Calculated properties

formula	symmetry	functional	optical absorption per unit volume of a small spherical particle in water between 400 and 700 nm [μm²/μm³]	optical absorption per unit volume of a small spherical particle in water between 700 and 1350 nm [μm²/μm³]
SnNb	#63	r2SCAN meta-GGA	12	4.3
In$_3$Rh$_3$Mg	#166	r2SCAN meta-GGA	26	5.4
PtCo$_3$Te$_8$	#12	r2SCAN+rVV10	16	5.5
GaPdMg$_4$	#97	r2SCAN meta-GGA	16	2.4
Zr$_3$Te$_2$	#139	r2SCAN+rVV10	10	6.2
ordered Ba$_{0.25}$Ca$_{0.75}$Mg$_2$	#160	r2SCAN meta-GGA	31	2.9
Rh$_3$NiSe$_8$	#12	r2SCAN+rVV10	16	6.2
RhTiP	#189	r2SCAN meta-GGA	12	4.2
AlNi$_4$La	#65	r2SCAN meta-GGA	19	4.2
Zr$_2$Sc	#12	r2SCAN meta-GGA	13	4.7
Co$_2$Zr$_8$C	#12	r2SCAN meta-GGA	14	4.8
Rh$_3$Sc$_5$	#193	r2SCAN meta-GGA	13	4.8
Zn$_3$Ag$_9$Ca$_2$	#21	r2SCAN meta-GGA	25	2.4
Au$_9$Pd$_2$La$_3$	#71	r2SCAN meta-GGA	19	6.2
Pd$_2$RhLa$_2$	#38	r2SCAN meta-GGA	14	6.0
ordered SrIn$_{0.5}$Ga$_{1.5}$	#69	r2SCAN meta-GGA	15	5.2
Zn$_8$Mg$_3$Sc	#156	r2SCAN meta-GGA	10	3.2
Hf3Zr4TiN8	R-3m	r2SCAN meta-GGA	64	1.1
Co$_2$PrB$_2$C	#139	r2SCAN meta-GGA	17	4.5
Au$_2$PdGe$_4$	#10	r2SCAN meta-GGA	15	4.1
GaPtLaCa	#38	r2SCAN meta-GGA	25	5.4
Au$_2$ScLa	#123	r2SCAN meta-GGA	24	6.9
ZnVLa$_2$N	#123	r2SCAN meta-GGA	18	6.1
GaPtMnTi	#216	r2SCAN meta-GGA	13	4.5
Pd$_4$YLa	#63	r2SCAN meta-GGA	14	7.0
MgZr2Pt2	P4/mbm	r2SCAN meta-GGA	15	5.7
Zr2IrAu	Amm2	r2SCAN meta-GGA	13	5.2
Ga$_2$RuSc	#11	r2SCAN meta-GGA	13	4.5
La2CoAuN	P4/mmm	r2SCAN meta-GGA	26	6.7
Zn$_3$MgSc	#63	r2SCAN meta-GGA	16	4.0
AlZnTiZr	#99	r2SCAN meta-GGA	16	5.6
ZnCoMgLa$_2$	#123	r2SCAN meta-GGA	22	5.3